Computed values

When KPrPdO3 (No. 12) is calculated with r2SCAN meta-GGA (remark: 4f moments left out), the magnetic moment is 0.00 μB/formula unit.

When LiLa3CdO6 (R-3c) is calculated with r2SCAN meta-GGA, the magnetic moment is 0.00 μB/formula unit.

We ran r²SCAN+rVV10 on brownmillerite-type Sr2In2O5 and found that its magnetic moment is 0.00 μB/formula unit.

When PbSnTeSe (No. 129) is calculated with r²SCAN+rVV10, the magnetic moment is 0.00 μB/formula unit.

We ran r²SCAN+rVV10 on Ni2MoS5 (P-6m2) (remark: the magnetic order is undecided) and found that its magnetic moment is 1.01 μB/formula unit.

We ran r2SCAN meta-GGA on barium calcium tantalate (No. 164) and found that its magnetic moment is 0.00 μB/formula unit.

When NaY6CoI12 (R-3) is calculated with r²SCAN+U+rVV10, the magnetic moment is 0.00 μB/formula unit.

We ran r2SCAN meta-GGA on EuNiGe (No. 14) and found that its magnetic moment is 6.94 μB/formula unit.